formula & space group & theory & result \\
\hline
Fe2Ni3Ir & P21/m & r²SCAN & iron 3d density of states at the Fermi energy per eV per iron atom 0.42; nickel 3d density of states at the Fermi energy per eV per nickel atom 0.41; iridium 5d density of states at the Fermi energy per eV per iridium atom 0.37 \\
BaSrIrO4 & I4mm & r²SCAN & barium 5d density of states at the Fermi energy per eV per barium atom 0.038; strontium 4d density of states at the Fermi energy per eV per strontium atom 0.045; iridium 5d density of states at the Fermi energy per eV per iridium atom 1.24; oxygen 2p density of states at the Fermi energy per eV per oxygen atom 0.20 \\
Ba$_3$Gd$_2$O$_7$ & I4/mmm, #139 & r²SCAN & barium 5d density of states at the Fermi energy per eV per barium atom 0.002; gadolinium 5d density of states at the Fermi energy per eV per gadolinium atom 0.019; gadolinium 4f density of states at the Fermi energy per eV per gadolinium atom 0.12; oxygen 2p density of states at the Fermi energy per eV per oxygen atom 0.15 \\
Nb$_2$MnNi$_9$ & P4/mmm, #123 & r²SCAN & niobium 4d density of states at the Fermi energy per eV per niobium atom 0.58; manganese 3d density of states at the Fermi energy per eV per manganese atom 0.031; nickel 3d density of states at the Fermi energy per eV per nickel atom 0.15 \\